{"formula": "spinel CoFe2O4", "case": "transition: Curie", "expt.": "Curie temperature = 793 K (bulk)", "xc": "r2SCAN+U fit to orders, Monte Carlo", "Curie temperature TC by total-energy mapping [K]": 283}
{"formula": "Ni2Mn3O8", "sg": "C2/m", "case": "transition: Curie", "xc": "r2SCAN+U fit to orders, Monte Carlo", "Curie temperature TC by total-energy mapping [K]": 201}
{"formula": "inverse spinel NiFe2O4", "sg": "Imma", "case": "transition: Curie", "expt.": "NiFe2O4 (Fd-3m): Curie temperature = 858 K (ferrimagnetic)", "xc": "r2SCAN+U fit to orders, Monte Carlo", "Curie temperature TC by total-energy mapping [K]": 720}
{"formula": "F8 Fe2 Li1 Ni1", "sg": "P-1", "case": "transition: Curie", "xc": "r2SCAN+U fit to orders, Monte Carlo", "Curie temperature TC by total-energy mapping [K]": 84}
{"formula": "Cl1 Cr1 Se1", "sg": "Pmmn", "case": "transition: Curie", "xc": "r2SCAN+rVV10 fit to orders, Monte Carlo", "Curie temperature TC by total-energy mapping [K]": 158}